First-principles data

AlMg3Ca6 (space group P2_1/m) / r2SCAN / volume of the conventional unit cell 642.6 Å³ / number of atoms in the cell 20 / volume per atom 32.13 Å³
WLaO4 (space group Cmmm) / PET-OMAD-S (machine-learned potential) (remark: doubtful: it relaxed to a cell whose proportions differ from the given one's by over 8%) / volume of the conventional unit cell (12 atoms) 174.1 Å³ / volume per atom 14.51 Å³